DFT results

[r²SCAN] RbGdO2 (R-3m) (remark: other calculations of this phase find no net moment): total magnetic moment per formula unit = 7.0 μB
[r²SCAN] Fe8Ga2Ge (C2/m): total magnetic moment per formula unit = 20.61 μB